Calculated properties

[r2SCAN+SOC] Dy2O3 in No. 206, free holes (remark: The holes are so heavy that they may hop rather than move in bands, which the calculation assumes): Seebeck coefficient at 300 K (doping 1e+18 per cm³) = 752 μV/K, Seebeck coefficient at 300 K (doping 1e+19 per cm³) = 553 μV/K, Seebeck coefficient at 300 K (doping 1e+20 per cm³) = 355 μV/K, Seebeck coefficient at 300 K (doping 1e+21 per cm³) = 159 μV/K
[r2SCAN+rVV10 with HSE06 band edges] NaCl-type CaSe, N_Se: emission width at 300 K (electron capture at charge 0) = 0.53 eV
[DFT-r2SCAN] Ca2Zn4Ga3Ge in No. 115: quadrupole coupling size (Ge) = 36.6 MHz, highest NQR line (Ge) = 6.10 MHz
[HISS] La2ZnAgGe2 in No. 187: density of states within about 0.2 eV of the Fermi level = 0.623 states/eV per atom
[r2SCAN+rVV10] C11H9N3O in P-1: field gradient Vzz (O) = -15.5 ×10²¹ V/m², field gradient's asymmetry (O) = 0.19, quadrupole coupling size (O) = 9.59 MHz, highest NQR line (O) = 2.86 MHz
[r2SCANh] Ca2PF in No. 59, +2% biaxial strain in the (001) plane: volume = 22 Å³/atom
[r2SCAN+D3(BJ)] 4H-SnS2, +3% biaxial strain in the (0001) plane: lattice constant a = 3.768 Å, lattice constant c = 11.62 Å, density = 4.248 g/cm³, mean distance to the nearest neighbour = 2.599 Å, shortest distance from S to its first shell of neighbours = 2.599 Å, longest distance from S to its first shell of neighbours = 2.600 Å [measured: unstrained SnS2 (berndtite, P-3m1): density 4.5 g/cm³ (synthetic); unstrained SnS2 (berndtite-4H, P63mc): a = 3.65, c = 11.8 Å]
[DFT-r2SCAN] Li2SrSiO4 in P3121: magnetic moment = 0.0 μB/atom
[DFT-PBEsol] PbTe2 in Pnnm, (100) surface, 9.2 Å film: surface energy = 0.4 J/m2
[r2SCAN+rVV10] TaIr3(110)/PtP2(100), fit 3: shortest distance across = 2.20 Å, interface dipole = -0.985 eV
[DFT-r2SCAN] ScCoSi in P-62m: mean energy of a set of vacancies = 2.08 eV
[DFT-r2SCAN] Sc2Pt2Ga3Ge in No. 8: colour CIELAB (L*) = 78, colour CIELAB (a*) = 0.00, colour CIELAB (b*) = 3, colour CIELAB (C*) = 3